First-principles data

* Y8Ti (I4/mmm): DFT-r2SCAN ρ$_{calc}$ 4.44 g cm⁻³
* amorphous Si71Al29 oxynitride with 40% N: r2SCAN+rVV10 (remark: a learned potential made the glass) volumetric mass density 2.803 g cm⁻³, Young modulus 153.611 GPa, average cation CN 4.068, avg. bond length 1.729 angstrom, formation energy E$_f$ -2.166 eV/atom
* scandium orthotantalate (I$\bar{4}$m2): DFT-r2SCAN ρ$_{calc}$ 6.10 g cm⁻³, energy relative to competing phases 31 meV/atom, atomization energy per atom 7.34 eV/atom
* arsenic-antimony-tellurium glass (22 at.% As, 38 at.% Sb and 40 at.% Te): r2SCAN+rVV10 (remark: a learned potential made the glass) density d 5.81 g cm⁻³
* AlNb3O8 (P-4m2): DFT-r2SCAN ρ$_{calc}$ 4.85 g cm⁻³, atomization energy per atom 6.64 eV/atom, total DOS at the Fermi energy 0.254 per eV per atom
* SiO(SO$_3$) (I$\bar{4}$): r2SCAN+rVV10 ρ$_{calc}$ 2.40 g cm⁻³, atomization energy per atom 5.15 eV/atom
* RhPd$_2$ (R$\bar{3}$m): DFT-r2SCAN ρ$_{calc}$ 11.85 g cm⁻³, energy relative to competing phases 82 meV/atom, atomization energy per atom 4.47 eV/atom, total DOS at the Fermi energy 1.36 per eV per atom
* AcRhAsO (P4/nmm): DFT-PBEsol ρ$_{calc}$ 9.24 g cm⁻³, total DOS at the Fermi energy 0.59 per eV per atom
* CrMo$_2$O$_6$ (Pnnm): r2SCAN+U ρ$_{calc}$ 5.74 g cm⁻³, energy relative to competing phases 10 meV/atom, total DOS at the Fermi energy 0.02 per eV per atom
* glassy cobalt-chromium-hafnium (65 at.% Co, 23 at.% Cr and 12 at.% Hf): DFT-r2SCAN (remark: a learned potential made the glass) density d 9.40 g cm⁻³
* In$_2$Ga$_3$N$_5$ (P2$_1$): DFT-r2SCAN ρ$_{calc}$ 6.56 g cm⁻³, energy relative to competing phases 16 meV/atom, atomization energy per atom 4.14 eV/atom
* ScPtGa (Pnma): DFT-r2SCAN ρ$_{calc}$ 9.93 g cm⁻³, energy relative to competing phases -67 meV/atom, atomization energy per atom 5.33 eV/atom, total DOS at the Fermi energy 0.43 per eV per atom
* Si$_{15.8}$Y$_{12.5}$Al$_{8.5}$O$_{63.2}$ glass: a learned potential volumetric mass density 3.445 g cm⁻³, atomic number density 74.169 atoms/nm³, average cation coordination 4.935
* LaCoPb$_2$ (Cmcm): DFT-r2SCAN ρ$_{calc}$ 10.05 g cm⁻³, nearest-neighbor distance averaged over all atoms 2.751 angstrom, lattice parameter a 4.659 angstrom, length of lattice vector b 18.36 angstrom, c-axis lattice parameter 4.730 angstrom, first-shell ⟨d⟩ at the Pb site 2.599 angstrom
* In$_{20.2}$Zn$_{8.7}$Sn$_{7.1}$Hf$_{3.6}$O$_{60.4}$ glass: r2SCAN+rVV10 (remark: a learned potential made the glass) density d 6.90 g cm⁻³
* calcium ferrite-type CaAl$_2$O$_4$ (Pnma): DFT-r2SCAN ρ$_{calc}$ 3.99 g cm⁻³, energy relative to competing phases 31 meV/atom, atomization energy per atom 6.24 eV/atom [experiment: CaAl2O4 (P21/c): density = 2.98 g/cm³]